DFT results

Calculations on rhombohedral In3Al2P2Sb3 (R3m) with r²SCAN yield a unit cell volume (hexagonal axes) of 866.7 Å³ and a number of formula units Z of 3.
With GGA-PBEsol, we obtain for hexagonal tantalum nitride (TaN) (P63/mmc) a unit cell volume of 41.75 Å³ and a number of formula units Z of 2.
With r²SCAN, we obtain for antifluorite dimagnesium carbide a unit cell volume (Z = 4) of 158.8 Å³ and a volume per atom of 13.23 Å³.
Calculations on Nb (Fm-3m) with GGA-PBE yield a unit cell volume (4 atoms) of 74.61 Å³.
Calculations on TaAgZn6 (P4/mmm) with GGA-PBEsol yield a unit cell volume (Z = 1) of 116.7 Å³.
With r²SCAN, we obtain for orthorhombic SrGd2O4 (Pnma) a unit cell volume (Z = 4) of 423.6 Å³ and a volume per atom of 15.13 Å³.
Calculations on monoclinic CuGaBr4 (C2) with TM yield a unit cell volume (12 atoms) of 328.8 Å³.
Calculations on tetragonal PtIr2CuAl4 (P4mm) with PET-OMat-S (machine-learned potential) yield a unit cell volume (8 atoms) of 110.9 Å³.
Calculations on hexagonal Na2InSn (P-6m2) with r2SCAN+rVV10 yield a unit cell volume (Z = 2) of 239.5 Å³.
With PET-MAD-S 1.6+D3(BJ) (machine-learned potential), we obtain for hexagonal KPbSb (P63mc) a unit cell volume of 221.9 Å³ and a number of atoms in the cell of 6.
Calculations on rhombohedral Li3NbS3Se (R3m) with HSE06 yield a unit cell volume (hexagonal axes, 24 atoms) of 690.1 Å³ and a volume per atom of 28.75 Å³.
Calculations on Na2CrV3O8 (P1) with PBE+U yield a unit cell volume (14 atoms) of 169.0 Å³.
With SevenNet-0 (machine-learned potential), we obtain for tetragonal Pb2NbZrO6 (P4/mmm) a unit cell volume (10 atoms) of 144.4 Å³.
Calculations on rhombohedral HgPb3STe3 (R3m) with rev-vdW-DF2 yield a unit cell volume (hexagonal axes, 24 atoms) of 998.4 Å³ and a volume per atom of 41.60 Å³.
With PET-MAD-S 1.6 (machine-learned potential), we obtain for rhombohedral Hf2Ti2C3N (R3m) a unit cell volume (hexagonal axes, Z = 3) of 268.2 Å³.
Calculations on orthorhombic KZnScTe3 (Cmcm) with r²SCAN yield a unit cell volume of 753.8 Å³ and a number of atoms in the cell of 24.
With r2SCAN+D3(BJ), we obtain for A15 V3Sn a unit cell volume of 118.0 Å³ and a number of atoms in the cell of 8.
Calculations on cubic Ca6AlFeO2 (Fm-3m) with PET-OMat-S (machine-learned potential) yield a unit cell volume of 916.7 Å³, a number of atoms in the cell of 40 and a volume per atom of 22.92 Å³.
Calculations on CsLiZn2Sb2 (P-3m1) with r²SCAN yield a unit cell volume of 166.1 Å³ and a number of atoms in the cell of 6.
Calculations on Mg2PtCu (Fm-3m) with WC yield a unit cell volume (Z = 4) of 245.1 Å³ and a volume per atom of 15.32 Å³.
With r2SCAN+U, we obtain for monoclinic Zn3NiFe8O16 (C2) a unit cell volume (112 atoms) of 1206 Å³.
With rev-vdW-DF2, we obtain for vacancy-ordered double perovskite cesium titanium(IV) bromide a unit cell volume (Z = 4) of 1204 Å³ and a volume per atom of 33.44 Å³.
With PET-OMat-S (machine-learned potential), we obtain for monoclinic Ga2Al4AsP2Sb3 (Pm) a unit cell volume (Z = 1) of 309.0 Å³.
With vdW-DF-C09, we obtain for rhombohedral Si3Ge5 (R3m) a unit cell volume (hexagonal axes) of 535.9 Å³, a number of formula units Z of 3 and a volume per atom of 22.33 Å³.
Calculations on SiGe3C4 (P-43m) with LDA yield a unit cell volume of 89.82 Å³ and a number of atoms in the cell of 8.
Calculations on trigonal HfSn3SSe7 (P3m1) with HSE06+D3(BJ) yield a unit cell volume (Z = 1) of 288.7 Å³.
Calculations on orthorhombic CsCeCdTe3 (Cmcm) with r2SCAN+rVV10 yield a unit cell volume (24 atoms) of 931.0 Å³.
With r²SCAN, we obtain for anti-CdI2-type Ti2O (P-3m1) a unit cell volume (Z = 1) of 36.32 Å³.
Calculations on NbC (F-43m) with PET-OMat-S (machine-learned potential) yield a unit cell volume of 115.0 Å³ and a number of formula units Z of 4.
Calculations on luzonite-type InGa3P4 with r2SCANh yield a unit cell volume of 171.4 Å³, a number of atoms in the cell of 8 and a volume per atom of 21.43 Å³.
With HSE06, we obtain for half-Heusler TiPtGe a unit cell volume (12 atoms) of 208.5 Å³.
With r2SCAN+D3(BJ)-ATM, we obtain for tetragonal ThGaSi (I-4m2) a unit cell volume of 253.9 Å³, a number of formula units Z of 4 and a volume per atom of 21.16 Å³.